Simulation summary

crystal	symmetry	functional	calculated density [g/cm³]	decomposition energy ΔEd (compound minus competing phases) [meV per atom]
monoclinic Tl2CN2	#12	rev-vdW-DF2	7.03	115